Simulation summary

LaCoAl3 (Pnma) by r²SCAN -> density 4.99 g/cm³